| Compound | Symmetry | Method | Remark | Result |
|---|---|---|---|---|
| MgAl2Sb4I8 | P-3m1 | r2SCAN+rVV10 | - | volume of the unit cell 1119 Å³; number of atoms in the cell 30; volume per atom 37.31 Å³ |
| CsRbPdBr6 | No. 216 | PET-OMAD-S+D3(BJ) (machine-learned potential) | - | volume of the unit cell 1039 Å³; number of formula units Z 4 |
| ZnGeN2 | P21/c | PBE | - | volume of the unit cell 198.6 Å³; number of atoms in the cell 16; volume per atom 12.41 Å³ |
| V3FeAl2C2 | No. 156 | PBEsol | - | volume of the conventional unit cell (8 atoms) 91.84 Å³; volume per atom 11.48 Å³ |
| Ni2Rh2Zn | C2/m | r2SCAN | - | unit-cell volume (10 atoms) 124.6 Å³ |
| Cd2SrWO6 | C2/m | AM05 | - | unit cell volume (Z = 2) 277.2 Å³; volume per atom 13.86 Å³ |
| Sn2GeSi | R3m | PET-OMat-S (machine-learned potential) | - | unit cell volume (hexagonal axes) 348.1 Å³; number of atoms in the cell 12 |
| Li2ZnAsS4 | No. 121 | r2SCAN | - | unit-cell volume 327.9 Å³; number of atoms in the cell 16 |
| LiHgPb2 | No. 65 | r2SCAN | - | conventional cell volume (Z = 24) 2375 Å³ |
| Ba6HfO8 | No. 225 | r2SCAN | - | unit-cell volume (Z = 4) 1246 Å³ |
| Li6GaAl(O2)8 | C2/m | r2SCAN | - | unit cell volume 416.6 Å³; number of formula units Z 2 |
| BeSnGe2P4 | No. 82 | PET-OMAD-S (machine-learned potential) | - | cell volume V (Z = 2) 327.1 Å³; volume per atom 20.45 Å³ |
| LiCuInAlSe4 | I-4 | HISS | - | unit cell volume 377.8 Å³; number of atoms in the cell 16 |
| Co2FeGa | No. 123 | TM | - | unit cell volume 45.33 Å³; number of formula units Z 1 |
| Cs4MgCdGe2 | No. 12 | PBEsol | - | unit cell volume 638.3 Å³; number of atoms in the cell 16; volume per atom 39.89 Å³ |
| Sr3ZnO4 | No. 121 | PET-MAD-S 1.6 (machine-learned potential) | - | unit cell volume 263.4 Å³; number of formula units Z 2 |
| Sr3H2(BH4)2F2 | No. 12 | r2SCANh | - | conventional cell volume (136 atoms) 1495 Å³ |
| K2S | No. 225 | PET-OMAD-S (machine-learned potential) | - | volume of the conventional unit cell (12 atoms) 394.6 Å³ |
| BaAu2GaAl | I-4m2 | r2SCAN | - | volume of the unit cell (10 atoms) 232.4 Å³ |
| Sr2CuHfS5 | Cmc21 | r2SCAN | - | unit-cell volume (Z = 4) 800.3 Å³; volume per atom 22.23 Å³ |
| Co3CSn | R-3m | r2SCAN | - | volume of the unit cell (hexagonal axes) 168.3 Å³; number of atoms in the cell 15 |
| Nb2Ir3Ru3 | No. 164 | LDA | - | conventional cell volume (Z = 2) 229.6 Å³ |
| C21H12OSe2 | No. 13 | HSE06+D3(BJ) | doubtful: the cells may differ in a second way, such as a distortion that only some of them made, so their differences needn't come from the stated change | conventional cell volume 774.8 Å³; number of atoms in the cell 72; volume per atom 10.76 Å³ |
| In18Mo2O30(SO6) | No. 147 | HSE06 | - | volume of the conventional unit cell (57 atoms) 682.3 Å³ |
| K4Mn2SnAs4 | No. 121 | r2SCAN+rVV10 | - | cell volume V (Z = 2) 614.2 Å³ |
| chalcopyrite MgGeP2 | - | r2SCAN | - | cell volume (16 atoms) 351.8 Å³; volume per atom 21.99 Å³ |
| Hf2Au8Zn | No. 71 | PBEsol | - | volume of the conventional unit cell (Z = 2) 387.4 Å³; volume per atom 17.61 Å³ |
| delafossite CuCrO2 | - | r2SCAN+U | - | unit cell volume (hexagonal axes, Z = 3) 131.2 Å³ |
| C17H13ClFNO3 | No. 2 | r2SCAN+rVV10 | - | cell volume 728.6 Å³; number of formula units Z 2 |
| BaMg2Ge2 | No. 129 | r2SCAN | - | unit-cell volume 247.7 Å³; number of formula units Z 2; volume per atom 24.77 Å³ |
| MoRuCo4 | No. 216 | PET-OMat-S (machine-learned potential) | - | volume of the conventional unit cell 287.5 Å³; number of formula units Z 4 |
| AlS | No. 160 | r2SCAN+rVV10 | - | conventional cell volume (hexagonal axes, Z = 6) 261.8 Å³ |